Calculated properties

With r2SCAN+rVV10, we obtain for monoclinic C₁₀H₄F₂ (P2₁/c, monoclinic) an average C Bader charge of 0.07 e and an average F Bader charge of -0.69 e. With r2SCAN meta-GGA, we obtain for orthorhombic YScNi₂Al (Imm2, orthorhombic) a formation energy from the elements of -0.54 eV/atom. Calculations on amorphous silicon aluminum yttrium oxynitride (Al/(Si+Al+Y) = 0.26, Y/(Si+Al+Y) = 0.24, N/(N+O) = 0.31) with HSE06 hybrid DFT (remark: a learned potential made the glass) yield a calculated electronic gap counting tail states of 4.350 eV. Calculations on triclinic Li₂SrNpBr₈ (P1̄, triclinic) with r2SCAN+U yield a 6d orbital population per Np atom (occupied states) of 2.2, a 5f orbital population per Np atom (occupied states) of 3.8, a VBM-referenced center of mass of the occupied Np 5f partial DOS of -1.01 eV, a 4p orbital population per Br atom (occupied states) of 5.5 and a VBM-referenced center of mass of the occupied Br 4p partial DOS of -1.16 eV. Calculations on the (010) orthorhombic SmBS₃ surface (Pna2₁, orthorhombic) (top layer S, then S, from the bulk band edges) with r2SCAN meta-GGA (remark: 4f levels left out) yield a surface IP of 6.45 eV. With r2SCAN meta-GGA, we obtain for rhombohedral Ni₃Te₂ (R32, rhombohedral) an unscreened Drude plasma energy of 3.60 eV, a smallest principal value of unscreened ħω_p of 3.55 eV, a lowest plasmon frequency of 19.07 eV, a −ε′/ε″ (633 nm) of 0.39, an absorptance averaged over the solar spectrum in the opaque limit of 40 % and a light transmittance τ_v of a 10 nm layer of 31 %. Calculations on AcAs (Fm-3m) with r2SCAN+rVV10 yield a formation energy from the elements of -1.78 eV/atom. Calculations on orthorhombic Cu₂Sc₂O₅ (Pna2₁, orthorhombic) with r2SCAN meta-GGA yield an energy separation to the next valence band of the same spin of 0.00 eV. Calculations on monoclinic Sc₆Ge₂Te₃Se (C2/m, monoclinic) with r2SCAN meta-GGA yield a real part of the dielectric function at 633 nm of 5.4 and an Im(ε) at 633 nm of 13. Calculations on tetragonal Nb₂FeB₂ (P4/mbm, tetragonal) with r2SCAN meta-GGA yield a magnetization M of 0.00 μB/atom. Calculations on orthorhombic Ti₃ZnN (Cmcm, orthorhombic) with r2SCAN meta-GGA yield a linear strain along a (%) per 1% increase in volume of 0.26, a Δb/b (%) per 1% ΔV/V of 0.44 and a percent change in lattice parameter c per 1% change in volume of 0.30. With r2SCAN meta-GGA, we obtain for tetragonal Eu₅Ge₃ (I4/mcm, tetragonal) a 5d orbital population per Eu atom (occupied states) of 1.5, a Eu 5d-band center vs. E_F (occupied states) of -1.92 eV, a 4f orbital population per Eu atom (occupied states) of 6.8, a Eu 4f-band center vs. E_F (occupied states) of -0.36 eV, a 4s orbital population per Ge atom (occupied states) of 1.3 and a Ge 4s-band center vs. E_F (occupied states) of -7.73 eV. With r2SCAN with HSE06 band edges, we obtain for an In dopant on a Sn site in half-Heusler TaCoSn (F4̄3m, cubic) (at the defect's most favorable μ limit) (remark: further charges may be stable) a formation energy at the VBM for charge state -1 of 1.51 eV. Calculations on monoclinic NaCr₃O₈ (C2/m, monoclinic) with r2SCAN+U and HSE06 yield a static ε_r of 7.5. Calculations on BaSrAg2 (Amm2) with r2SCAN meta-GGA yield a cell volume per atom of 34.1 Å³ per atom. Calculations on monoclinic In₂P₂O₇ (P2₁/c, monoclinic) with r2SCAN meta-GGA yield an electronic part of the relative permittivity (ε_el) of 3.10, a phonon contribution to the static permittivity of 12.2, a real part of the refractive index of 1.76, a Δn of 0.010, a reflectance in the transparent region below the gap of 0.076 and an optical polarizability of 15.9 Å³ per formula unit. Calculations on monoclinic CaLa₅Y₆ (C2/m, monoclinic) with r2SCAN meta-GGA yield an E_coh of 3.83 eV/atom and a crystallographic density D_x of 4.88 g cm⁻³. With r2SCAN meta-GGA, we obtain for triclinic Y₃Fe₂Ru₄ (P1̄, triclinic) an average Y Bader charge of 1.56 e, an average Fe Bader charge of -0.17 e and an average Ru Bader charge of -1.09 e. Calculations on tetragonal MnZr₂NbN₃ (P4/nmm, tetragonal) with a learned potential, on a structure that the potential relaxed and DFT didn't yield an equilibrium volume V_0 from ML force field relaxation only (no DFT relaxation) of 11.69 Å³ per atom, a MLIP formation energy (MLIP-relaxed structure, no DFT relaxation) of -1.376 eV/atom and a ML-potential decomposition energy (negative if stable, structure relaxed by the potential and not by DFT) of 80 meV atom⁻¹. Calculations on Sr2InRuO6 (P21/c) with r2SCAN meta-GGA yield a root-mean-square displacement of ruthenium atoms along a at 298 K of 0.054 Å, an rms displacement of Ru along the b axis at 298 K of 0.054 Å, a root-mean-square displacement of ruthenium along the c axis at 298 K of 0.055 Å, a root-mean-square displacement of oxygen atoms along a at 298 K of 0.088 Å, an rms displacement of O along the b axis at 298 K of 0.093 Å and a root-mean-square displacement of oxygen along the c axis at 298 K of 0.090 Å. With HSE06 hybrid DFT, we obtain for a Ca-on-Ba antisite defect in tetragonal Ba₂CaWO₆ (barium calcium tungsten oxide) (I4/m, tetragonal) a charge-state transition level (+2/0) referenced to the VBM of 0.84 eV and a charge-state transition level (+2/0) under the CBM of 3.49 eV. With r2SCAN+U, we obtain for triclinic Cs₂PaNp₃O₁₂ (P1̄, triclinic) an energy separation between the spin-up and spin-down valence band maxima of 0.81 eV and an energy separation between the spin-up and spin-down conduction band minima of 0.04 eV. Calculations on tetragonal CaGaN (P4/nmm, tetragonal) with r2SCAN meta-GGA yield a bare plasma frequency ω_pl of 4.23 eV, an rms electron group velocity at E_F of 8.81 ×10⁵ m/s, a ρ·λ of 25.2 ×10⁻¹⁶ Ω m², a minimum plasma frequency of 1.94 eV, a plasma frequency along the direction where it is highest of 4.99 eV and a figure of merit ρλ along the optimal transport axis of 18.4 ×10⁻¹⁶ Ω m². With r2SCAN+rVV10, we obtain for MnSnSe4 (C2/m) a cell volume per atom of 23.8 Å³ per atom.